We ran HSE06 on ZrAgAu (I4mm, No. 107) and found that its cell volume V (Z = 2) is 112.5 Å³ and its volume per atom is 18.74 Å³.
We ran r2SCAN on ErPt₅ (P6/mmm, No. 191) and found that its cell volume V is 107.3 Å³ and its number of formula units Z is 1.